Simulation summary

CaPt<sub>2</sub>Si<sub>2</sub> [I4/mmm]
functional: r²SCAN
unscreened plasma energy of free electrons: 6.35 eV
least unscreened plasma energy over polarisations: 3.96 eV
lowest plasmon: 16.76 eV
plasmonic quality −ε1/ε2 at 633 nm: 0.67
sunlight absorbed by an opaque piece: 30 %
daylight through a 10 nm film: 26 %

Ga<sub>2</sub>AlPAs<sub>2</sub>(010) surface [Imm2], 17.8 Å thick film
functional: HSE
surface energy: 0.7 J/m²